Simulation summary

Within PET-OMat-S (machine-learned potential), Y4TiP5 in I4/m is found to have a volume of 21 Å³/atom.